We ran r²SCAN on Co₂FeSi (Fm-3m) and found that its magnetic moment per formula unit is 5.98 μB.
We ran PBE+U on Zn₄VGaO₇ (C2/c) (remark: another spin order may be lower) and found that its magnetic moment per formula unit is 2.00 μB.
We ran r2SCAN+rVV10 on BaAgBi (P4/nmm) and found that its magnetic moment per formula unit is 0.00 μB.
When KNiPo₂ (R-3m) is calculated with r²SCAN, the magnetic moment per formula unit is 0.00 μB.
We ran r2SCAN+rVV10 on PdPtP₄ (P2₁/c) and found that its magnetic moment per formula unit is 0.00 μB.
We ran r²SCAN on Sc₃Fe₇B₂ (R-3m) and found that its magnetic moment per formula unit is 12.63 μB.
We ran r2SCAN+rVV10 on Hg(HF)(OH)F (P2₁) and found that its magnetic moment per formula unit is 0.00 μB.
When ScCuGe (P6₃mc) is calculated with r²SCAN, the magnetic moment per formula unit is 0.00 μB.
When GaMo₄S₈ (F-43m) is calculated with r²SCAN, the magnetic moment per formula unit is 1.00 μB.
When LuY₁₅Ge₁₆O₅₆ (R-3m) is calculated with r²SCAN, the magnetic moment per formula unit is 0.00 μB.
When Sr₂CuNiO₃Se (P4/nmm) is calculated with vdW-DF-C09 (remark: another spin order may be lower), the magnetic moment per formula unit is 1.14 μB.
When AlCrUO₆ (P-31c) is calculated with r2SCAN+U, the magnetic moment per formula unit is 3.00 μB.
We ran PBE on LiBiO₂ (Ibam) and found that its magnetic moment per formula unit is 0.00 μB.
We ran r2SCAN+rVV10 on SnNbF6 (P21/c) and found that its magnetic moment per formula unit is 0.00 μB.
When Fe3Rh4Zn (R-3m) is calculated with r²SCAN, the magnetic moment per formula unit is 13.73 μB.
When CeSbS (P4/nmm) is calculated with r2SCAN+rVV10 (remark: the magnetic order is undecided), the magnetic moment per formula unit is 0.00 μB.